| Crystal | Space group | Theory | 300 K thermoelectric power (TEP) without doping [uV/K] | 600 K thermoelectric power (TEP) without doping [uV/K] | 900 K thermoelectric power (TEP) without doping [uV/K] |
|---|---|---|---|---|---|
| BaSrAg2As2 | P-3m1 | HSE06+SOC | -192 | 125 | 124 |